* AlB3N4 in P-4m2, (100) in-plane biaxial strain of -1.5%: GGA-PBEsol bulk modulus 353 GPa
* scandium yttrium indium oxide (Sc2YInO6) in R3: DFT-LDA bulk modulus 178 GPa